Calculated properties

At the r2SCAN meta-GGA level, orthorhombic Hf$_{2}$BC (Cmcm, No. 63) shows an average atomic basin volume of hafnium from Bader analysis of 12.4 Å³, an average atomic basin volume of boron from Bader analysis of 12.4 Å³ and an average atomic basin volume of carbon from Bader analysis of 14.2 Å³. At the r2SCAN+U level, TiV2O6 (C2/m) shows an average atomic basin volume of titanium from Bader analysis of 7.1 Å³, an average atomic basin volume of vanadium from Bader analysis of 7.7 Å³ and an average atomic basin volume of oxygen from Bader analysis of 14.7 Å³.